YMn2C2 (Fddd) / r2SCAN / mean Bader effective charge QB of Y 1.70 e / mean Bader effective charge QB of Mn 0.76 e / mean Bader effective charge QB of C -1.61 e
YBiOSe2 (#129) / r2SCAN+rVV10 / mean Bader effective charge QB of Y 2.17 e / mean Bader effective charge QB of Bi 1.11 e / mean Bader effective charge QB of O -1.42 e / mean Bader effective charge QB of Se -0.93 e
NH4Cu(HSeO3)2Cl (Pnma) / r2SCAN+U / mean Bader effective charge QB of N -1.17 e / mean Bader effective charge QB of H 0.55 e / mean Bader effective charge QB of Cu 1.26 e / mean Bader effective charge QB of Se 2.10 e / mean Bader effective charge QB of Cl -0.77 e / mean Bader effective charge QB of O -1.14 e
ZrSn2F8 (#12) / r2SCAN+rVV10 / mean Bader effective charge QB of Zr 2.89 e / mean Bader effective charge QB of Sn 1.64 e / mean Bader effective charge QB of F -0.77 e
Tl3Y2SbSe6 (C2/m) / r2SCAN+rVV10 / mean Bader effective charge QB of Tl 0.56 e / mean Bader effective charge QB of Y 1.94 e / mean Bader effective charge QB of Sb 1.07 e / mean Bader effective charge QB of Se -1.11 e
K3NaVCl6 (#167) / r2SCAN+U+rVV10 / mean Bader effective charge QB of K 0.86 e / mean Bader effective charge QB of Na 0.88 e / mean Bader effective charge QB of V 1.43 e / mean Bader effective charge QB of Cl -0.82 e
Cu2WS4 (P-42m) / r2SCAN+rVV10 / mean Bader effective charge QB of Cu 0.52 e / mean Bader effective charge QB of W 1.67 e / mean Bader effective charge QB of S -0.68 e
Rb3Y2InO6 (C2/m) / r2SCAN / mean Bader effective charge QB of Rb 0.81 e / mean Bader effective charge QB of Y 2.19 e / mean Bader effective charge QB of In 1.85 e / mean Bader effective charge QB of O -1.44 e
Eu2VMoO6 (P-1) / r2SCAN+U / mean Bader effective charge QB of Eu 1.84 e / mean Bader effective charge QB of V 2.00 e / mean Bader effective charge QB of Mo 2.29 e / mean Bader effective charge QB of O -1.33 e
KC4O3SF9 (#2) / r2SCAN+rVV10 / mean Bader effective charge QB of K 0.91 e / mean Bader effective charge QB of C 1.43 e / mean Bader effective charge QB of O -1.40 e / mean Bader effective charge QB of S 3.50 e / mean Bader effective charge QB of F -0.66 e
BaRh2Ge2 (#139) / r2SCAN / mean Bader effective charge QB of Ba 1.31 e / mean Bader effective charge QB of Rh -0.56 e / mean Bader effective charge QB of Ge -0.10 e
Rb3NaU3S8 (#166) / r2SCAN+rVV10 / mean Bader effective charge QB of Rb 0.82 e / mean Bader effective charge QB of Na 0.86 e / mean Bader effective charge QB of U 2.11 e / mean Bader effective charge QB of S -1.20 e
LaMg3Ag2 (#12) / r2SCAN / mean Bader effective charge QB of La 1.46 e / mean Bader effective charge QB of Mg 1.19 e / mean Bader effective charge QB of Ag -2.52 e
Ag2CuTaS4 (#31) / r2SCAN / mean Bader effective charge QB of Ag 0.47 e / mean Bader effective charge QB of Cu 0.59 e / mean Bader effective charge QB of Ta 2.04 e / mean Bader effective charge QB of S -0.89 e
Ba2GdPaO6 (#12) / r2SCAN / mean Bader effective charge QB of Ba 1.57 e / mean Bader effective charge QB of Gd 2.13 e / mean Bader effective charge QB of Pa 2.89 e / mean Bader effective charge QB of O -1.36 e
Ba3Ga3Si (#44) / r2SCAN / mean Bader effective charge QB of Ba 1.15 e / mean Bader effective charge QB of Ga -0.83 e / mean Bader effective charge QB of Si -0.96 e
Ti2CuBi3 (#115) / r2SCAN / mean Bader effective charge QB of Ti 1.22 e / mean Bader effective charge QB of Cu -0.31 e / mean Bader effective charge QB of Bi -0.71 e
Y5Sn2Sb2 (Cmce) / r2SCAN+rVV10 / mean Bader effective charge QB of Y 1.56 e / mean Bader effective charge QB of Sn -1.97 e / mean Bader effective charge QB of Sb -1.92 e
K2CaRhO4 (#10) / r2SCAN / mean Bader effective charge QB of K 0.81 e / mean Bader effective charge QB of Ca 1.53 e / mean Bader effective charge QB of Rh 1.49 e / mean Bader effective charge QB of O -1.16 e
CaMg3Br8 (#166) / r2SCAN+rVV10 / mean Bader effective charge QB of Ca 1.54 e / mean Bader effective charge QB of Mg 1.71 e / mean Bader effective charge QB of Br -0.84 e
Au13Al5 (#12) / r2SCAN / mean Bader effective charge QB of Au -0.75 e / mean Bader effective charge QB of Al 1.94 e
TiNi9Ga2 (#123) / r2SCAN / mean Bader effective charge QB of Ti 1.45 e / mean Bader effective charge QB of Ni -0.26 e / mean Bader effective charge QB of Ga 0.45 e
ZnPt3O8 (#166) / r2SCAN+rVV10 / mean Bader effective charge QB of Zn 1.42 e / mean Bader effective charge QB of Pt 1.72 e / mean Bader effective charge QB of O -0.82 e
LaPd4As2 (#65) / r2SCAN / mean Bader effective charge QB of La 1.68 e / mean Bader effective charge QB of Pd -0.28 e / mean Bader effective charge QB of As -0.28 e